With r2SCAN+rVV10, we obtain for Bi2TeS2 (R3m) (temperature: 300) a lattice thermal conductivity along c at 300 K by the Boltzmann equation in r2SCAN of 0.88 W/(m K).

With DFT (r2SCAN), we obtain for orthorhombic Zn3Co13 (Amm2, orthorhombic) a nearest neighbours (Co–Co) of 2.37 Å and a nearest neighbours (Co–Zn) of 2.47 Å.

Calculations on tetragonal ordered Cd0.2Mg0.8S0.8Se0.2 (I-4m2, tetragonal) (biaxial ε∥ = -4.5%, (110) plane) with PBEsol+D3 yield a calculated smallest direct gap of 2.585 eV.

Calculations on tetragonal RuMnSrAs2 (I-4m2, tetragonal) with DFT (r2SCAN) yield a mean Bader basin volume (Sr) of 19.0 Å³, a mean Bader basin volume (Mn) of 12.3 Å³, a mean Bader basin volume (Ru) of 19.6 Å³ and a mean Bader basin volume (As) of 24.6 Å³.

With WC, we obtain for tetragonal LuY4P5 (I4/m, tetragonal) (biaxial ε∥ = +3%, (001) plane) a calculated band gap of 0.00 eV.

With r2SCAN+rVV10, we obtain for Tl3Y3TiS8 (R-3m) a mean Bader charge (Tl) of 0.65 e, a mean Bader charge (Y) of 2.01 e, a mean Bader charge (Ti) of 1.91 e and a mean Bader charge (S) of -1.23 e.

Calculations on rhombohedral Ni4Nb (R-3m, rhombohedral) with DFT (PBEsol) yield a transverse speed of sound in a polycrystal of 2.494 km/s and an elastic Debye temperature of 366.0 K.

With PBEsol+DMFT, we obtain for tetragonal TaTiO4 (I4_1md, tetragonal) a largest lasting moment of a d shell in the paramagnet of 0.905 μB and a largest instantaneous moment of a d shell of 1.339 μB.

Calculations on tetragonal YbCa2AsCl3 (P4/mmm, tetragonal) with r2SCAN+rVV10 shifted to the HSE06 gap yield a refractive index at long wavelengths of 2.24, an electronic permittivity of 5.03, a refractive index at 589 nm of 2.42, a birefringence at long wavelengths of 0.228, a birefringence at 589 nm of 0.344 and an onset of direct absorption at 1 per μm of 1.80 eV.

With r2SCAN+U, we obtain for RbSr2CoO4 (Cmcm) a largest spin moment within a sphere of 2.72 μB.

With hybrid DFT (HSE06), we obtain for monoclinic ordered KHf0.5Zr0.5O3 (Cm, monoclinic) (remark: doubtful: two programs disagree under PBEsol) a calculated band gap of 5.13 eV.

With MACE-MPA-0+D3(BJ) (machine-learned potential), we obtain for trigonal AlAgSe2 (P3m1, trigonal) a lowest optical phonon at the zone centre (negative if imaginary) of 45.72 cm⁻¹.

With r2SCAN+rVV10, we obtain for orthorhombic GaHg2Te3I (Pmn2_1, orthorhombic) (temperature: 300) a lattice thermal conductivity along c at 300 K by the Boltzmann equation in r2SCAN of 0.60 W/(m K).

With r2SCAN shifted to the HSE06 gap, we obtain for monoclinic PuSm2Ca3N6 (C2/m, monoclinic) (remark: 4f levels left out) a calculated onset above band gap of 0.27 eV, an onset of direct absorption at 10 per μm of 1.72 eV, a direct absorption at 589 nm of 7.8 per μm and an efficiency of an ideal solar cell 0.5 μm thick by direct absorption of 23.7 %.

Calculations on TbEr(PO4)2 (I-4m2) with DFT (r2SCAN) (remark: 4f levels left out) yield an energy above hull of 2 meV/atom and a density of 6.03 g/cm³.

With r2SCAN with HSE06 band edges, we obtain for Cl on O's site in Ba8In8O19 (Cm) (site 4b at 0.28 0.39 0.22, in the growth that favours it most) (remark: further charges may be stable) a formation energy with Fermi level at valence band top (charge -1) of 4.18 eV.

Calculations on NaBi3O4At2 (Amm2) with DFT (r2SCAN) yield a calculated least direct gap of 1.96 eV, a calculated band gap with spin-orbit coupling of 0.68 eV and a calculated least direct gap with spin-orbit coupling of 0.74 eV.

Calculations on monoclinic CeBa2Li2S5 (C2/m, monoclinic) with hybrid DFT (HSE06) yield a calculated least direct gap of 2.36 eV, a calculated band gap with spin-orbit coupling of 2.06 eV and a calculated least direct gap with spin-orbit coupling of 2.25 eV.

With r2SCAN+rVV10, we obtain for monoclinic SnAgSbSe3 (P2_1/m, monoclinic) a mean electron mass of 0.28 electron masses.

With DFT (r2SCAN), we obtain for α-GaF3 (calculated at 600 K) a median free path (heat carriers) of 10 nm, a median speed (heat carriers) of 3.3 km/s and a median lifetime (heat carriers) of 2.9 ps.

With DFT (r2SCAN), we obtain for orthorhombic Ti3LiNaO7 (Fmmm, orthorhombic) a mean Bader basin volume (Na) of 9.1 Å³, a mean Bader basin volume (Li) of 3.3 Å³, a mean Bader basin volume (Ti) of 6.8 Å³ and a mean Bader basin volume (O) of 14.2 Å³.

With DFT (r2SCAN), we obtain for perovskite RuCaO3 a shear modulus of 83 GPa and a Young's modulus of 218 GPa.

Calculations on orthorhombic PtPd4Mn3 (Cmmm, orthorhombic) with DFT (r2SCAN) yield a resistivity times mean free path along worst axis of 16.2 ×10⁻¹⁶ Ω m² and a spin polarisation of current of 19 %.

Calculations on ErMg(100) [Pm-3m] grown on Ag3PO4(100) [P-43n] with r2SCAN+rVV10 yield a shortest distance across of 2.18 Å and an interface dipole of -2.15 eV.

With DD-RSH-CAM, as a correction to r2SCAN+rVV10, we obtain for the (010) surface of SbOF (Pbca) a surface ionisation energy by DD-RSH-CAM of 7.47 eV and a surface electron affinity by DD-RSH-CAM of 1.85 eV.

With DFT (r2SCAN), we obtain for tetragonal Ga6P2As3Sb (P-4m2, tetragonal) (biaxial ε∥ = +3%, (001) plane) a lowest optical phonon at the zone centre (negative if imaginary) of 52.73 cm⁻¹.

With r2SCAN+rVV10, we obtain for monoclinic UPb3S6 (P2_1/c, monoclinic) a volume of 25.9 Å³ per atom.

With hybrid DFT (HSE06), we obtain for rhombohedral Cr2CdGeO6 (R3, rhombohedral) a largest spin moment on one atom of 2.648 μB.

Calculations on YNbB3 (P21/m) with DFT (r2SCAN) yield a resistivity times mean free path along worst axis of 50.1 ×10⁻¹⁶ Ω m².

With r2SCAN+D4, we obtain for trigonal NbSc6Te7I7 (P321, trigonal) a barrier to sliding of 0.16 meV/Å² and a barrier to sliding, at the harder gap if there are two of 0.20 meV/Å².

With DFT (r2SCAN), we obtain for hexagonal ScLiGe (P-62m, hexagonal) (remark: only rough, in a semimetal) a ratio of the second-greatest to the greatest of the three principal plasma energies of 0.63.

Calculations on orthorhombic MnCrB3 (Cmcm, orthorhombic) with DFT (r2SCAN) yield a mean Bader basin volume (Cr) of 8.2 Å³, a mean Bader basin volume (Mn) of 9.1 Å³ and a mean Bader basin volume (B) of 7.6 Å³.